At the r2SCAN level, MnCo$_3$Ge$_2$ (space group Pmma) shows a cell volume (Z = 2) of 144.5 Å³ and a volume per atom of 12.04 Å³.
At the r2SCAN level, Fe$_6$RhPd$_{12}$ (space group R$\bar{3}$) shows a volume of the unit cell (hexagonal axes, Z = 3) of 808.8 Å³.
According to MACE-MPA-0 (machine-learned potential), LaY$_2$LuO$_6$ (space group Cm) has a volume of the conventional unit cell of 287.0 Å³ and a number of atoms in the cell of 20.
According to r2SCAN, GaAlAs2 (space group Cm) has a cell volume (24 atoms) of 547.7 Å³.
At the PBE level, TaIr (space group Pnma) shows a unit cell volume of 135.0 Å³ and a number of formula units Z of 4.
According to r2SCAN, HfSnS$_4$ (space group I$\bar{4}$) has a volume of the conventional unit cell (12 atoms) of 350.7 Å³.
At the r2SCAN level, MoRu$_2$ (space group Cmcm) shows a conventional cell volume of 170.3 Å³ and a number of formula units Z of 4.
At the optPBE-vdW level, Bi$_2$TaNbO$_8$ (space group P2) shows a unit-cell volume of 164.8 Å³ and a number of formula units Z of 1.
At the LAK level, Y2InP (space group R-3m) shows a unit cell volume (hexagonal axes, 12 atoms) of 327.9 Å³.
At the r2SCAN level, Ni4TbAs2 (space group P4_2/mnm) shows a conventional cell volume (14 atoms) of 194.5 Å³.
According to PBEsol, LiLuO$_2$ (space group I4$_1$/amd) has a unit-cell volume (Z = 4) of 187.8 Å³ and a volume per atom of 11.74 Å³.
According to HSE06+D3, defect chalcopyrite cadmium indium telluride has a unit-cell volume (Z = 2) of 469.1 Å³.
According to r2SCAN, Rb$_2$Li$_2$PdO$_4$ (space group C2/m) has a volume of the unit cell (18 atoms) of 232.2 Å³.
According to PET-MAD-S 1.6 (machine-learned potential), Mo$_6$ZnSi (space group Pm$\bar{3}$) has a cell volume (8 atoms) of 118.0 Å³.
At the PET-OMat-S (machine-learned potential) level, half-Heusler HfIrSb shows a cell volume of 253.4 Å³ and a number of formula units Z of 4.
At the r2SCAN+rVV10 level, HgV$_2$O$_6$ (mercury(II) metavanadate) (space group C2/m) shows a unit-cell volume of 216.5 Å³ and a number of atoms in the cell of 18.
According to WC, HfTaGe$_2$ (space group P4/mmm) has a conventional cell volume (4 atoms) of 74.04 Å³.
According to r2SCAN, RuCoAl$_2$ (space group Cmmm) has a unit cell volume (16 atoms) of 197.7 Å³.
According to PET-MAD-S 1.6 (machine-learned potential), Ag$_2$CuIn$_3$ (space group P3m1) has a cell volume V of 120.2 Å³, a number of atoms in the cell of 6 and a volume per atom of 20.04 Å³.
At the MACE-MPA-0 (machine-learned potential) level, VAu$_3$ (space group P4/nmm) (remark: doubtful: it relaxed to a cell whose proportions differ from the given one's by over 8%) shows a unit cell volume (Z = 2) of 136.1 Å³ and a volume per atom of 17.01 Å³.
According to r2SCAN, Cr$_3$O$_4$ (chromium(II,III) oxide) (space group Immm) has a conventional cell volume (14 atoms) of 143.4 Å³.
At the PET-OMat-S (machine-learned potential) level, Sn$_2$PbSeTe$_2$ (space group P3m1) shows a unit cell volume of 192.8 Å³, a number of atoms in the cell of 6 and a volume per atom of 32.14 Å³.
According to r2SCAN+rVV10, Mn$_5$PtAs$_2$ (space group P2$_1$/c) has a volume of the unit cell of 517.8 Å³ and a number of formula units Z of 4.
At the r2SCAN level, Pb$_4$Cd$_2$Se$_5$Te (space group P$\bar{3}$m1) shows a unit-cell volume (12 atoms) of 336.7 Å³.